DFT results

According to HSE06, orthorhombic La2TiO5 has a conventional cell volume of 492.5 Å³, a number of atoms in the cell of 32 and a volume per atom of 15.39 Å³.

According to rVV10+SOC, YTiPt (P-62m) has a conventional cell volume of 189.1 Å³ and a number of formula units Z of 3.

At the r²SCAN level, Mg2Pd3Sn (Cmmm) shows a conventional cell volume of 197.9 Å³ and a number of formula units Z of 2.

At the PBE level, Li2CdPb (Fm-3m) shows a conventional cell volume (Z = 4) of 319.1 Å³.